Calculations on Au₆Ba₂GeSi in C2/m with r²SCAN yield a zz component of the Ba electric-field-gradient tensor in its principal axis system of -3.39 ×10²¹ V/m², a barium electric field gradient (EFG) asymmetry parameter of 0.00, a magnitude of the Ba quadrupole coupling constant of 19.3 MHz and a highest pure quadrupole resonance frequency of barium of 9.67 MHz.
With SevenNet-0 (machine-learned potential), we obtain for HgAg₃KC₆N₆ in P312 a single-crystal elastic constant C11 of 18.03 GPa, a single-crystal elastic constant C12 of 15.91 GPa, a single-crystal elastic constant C13 of 29.36 GPa, a single-crystal elastic constant C33 of 81.07 GPa and a single-crystal elastic constant C44 of -11.42 GPa.
Calculations on F-43m BP(110) on Im-3 CoSb3(110) with r²SCAN+rVV10 with HSE06 band edges yield an E_v(film) - E_v(substrate) of -0.306 eV and an E_c(film) - E_c(substrate) of 0.850 eV.
With r²SCAN, we obtain for GaAg₄Mg in P4/mmm a dip position in the reflection spectrum of 630 nm and a reflectivity at the dip wavelength of 71 %.
With r²SCAN+rVV10 with HSE06 band edges, we obtain for the point defect Cl_Se in Al₂BiSe₄ in P4/nnc a ZPL (h⁺ capture at q = 0) of 2.10 eV, a relaxation energy for hole capture in charge state 0 of 0.72 eV, a mean energy of the phonons coupled to hole capture by a centre of charge 0 of 21 meV, a lower bound to the Huang-Rhys S factor for hole capture at a centre in charge state 0 of 34.9, a classical activation energy for non-radiative capture of a hole by the defect with charge 0 of 0.66 eV and a peak emission energy E_em for hole capture at charge 0 (if radiative) of 1.38 eV.
Calculations on ScInSe3 in Cmc21 with r²SCAN + SOC yield a SOC-induced valence-band spin splitting of 0.00 meV, a spin-splitting parameter α of the valence band of 0.09 eV Å, a spin-splitting energy ΔE (CB) of 0.00 meV and a conduction-band spin-splitting constant α of 0.07 eV Å.
Calculations on PdNi₆V in P4/mmm with r²SCAN yield a shear modulus G of 84.5 GPa, an E-modulus of 224 GPa, a Poisson coefficient of 0.33, a density of 9.39 g/cm³, a bulk modulus B of 216 GPa and a universal anisotropy index (5G_V/G_R + K_V/K_R − 6) of 1.3.
Calculations on conduction electrons in rocksalt CdS with r²SCAN + SOC (remark: The undoped crystal's own electrons and holes change the coefficient by 10 μV/K or more up to 10¹⁸ per cm³ at 600 K and up to 10¹⁹ at 900 K, and the second set's often at heavier doping and lower temperature too. Those values hang on the gap, and on giving electrons and holes the same relaxation time. r2SCAN usually makes a gap too narrow. HSE06 gives these bands a gap of 1.23 eV) yield a Seebeck coefficient S at T = 300 K and doping concentration 1e+18 cm⁻³ of -407 μV K⁻¹, a Seebeck coefficient S at T = 300 K and doping concentration 1e+19 cm⁻³ of -216 μV K⁻¹ and a Seebeck coefficient S at T = 300 K and doping concentration 1e+20 cm⁻³ of -69 μV K⁻¹.
Calculations on Ir₅Rh₂Mn in I4/mmm with r²SCAN yield a zz component of the Mn electric-field-gradient tensor in its principal axis system of -1.03 ×10²¹ V/m², a manganese electric field gradient (EFG) asymmetry parameter of 0.00, a magnitude of the Mn quadrupole coupling constant of 8.20 MHz, a highest pure quadrupole resonance frequency of manganese of 2.46 MHz and a rhodium electric field gradient (EFG) asymmetry parameter of 0.00.
With r²SCAN+rVV10, we obtain for bilayer CaHBr a separation work of 0.270 J/m^2, an interfacial shear stiffness of 31.4 GPa/nm and an interlayer distance between facing atomic planes of 2.73 Å.
With r²SCAN with HSE06 band edges, we obtain for the point defect F_O in Bi₂Sr₂O₅ in P2₁/m (site 4f at 0.19 0.51 0.93, in the growth that favours it most) a formation energy at the VBM for charge state +1 of -1.22 eV, a formation energy at the VBM for charge state 0 of 1.44 eV and a formation energy at the VBM for charge state -1 of 4.24 eV.
With r²SCAN, we obtain for MnPt9Ge2 in P4/mmm an average QTAIM charge of Mn of 1.12 e, an average QTAIM charge of Pt of -0.30 e and an average QTAIM charge of Ge of 0.81 e.
With r²SCAN with HSE06 band edges, we obtain for the point defect F_O in CuAgO₂ in C2/m a (1+/0) CTL above the VBM of 0.49 eV and a (1+/0) CTL below the CBM of 0.40 eV.
With r²SCAN+rVV10, we obtain for NbPdI₆ in C2/m a ΔE_hull of 46 meV atom⁻¹, a cohesive energy (E_coh) of 2.91 eV per atom, a density of 5.50 g/cm³ and a ΔE_f with SOC of -0.403 eV per atom.
With r²SCAN+U, we obtain for Fe₄Sr₄O₁₁ in Cmmm a vib. free energy (50 K) of 57 meV atom⁻¹, a vib. free energy (100 K) of 55 meV atom⁻¹, a vib. free energy (200 K) of 45 meV atom⁻¹, a vib. free energy (298 K) of 26 meV atom⁻¹, a vib. free energy (600 K) of -69 meV atom⁻¹ and a vib. free energy (1000 K) of -252 meV atom⁻¹.
With rev-vdW-DF2, we obtain for 3R-InSe (at 4 GPa) a frequency of the lowest Γ-point optical mode (negative values denote imaginary frequencies) of 40.69 cm⁻¹, a Tr(κ_L)/3 at 300 K of 6.161 W/(m K), a lattice thermal conductivity perpendicular to the c axis at 300 K of 7.080 W/(m K), a lattice thermal conductivity in the c direction at 300 K of 4.322 W/(m K) and a lattice thermal conductivity (κ_xx + κ_yy + κ_zz)/3 at 300 K with one isotope per element of 6.253 W/(m K). As measured, InSe (γ, R3m) at ambient pressure has a thermal conductivity of 8.5 W/(m K) (in the basal plane) and a thermal conductivity of 0.76 W/(m K) (along c).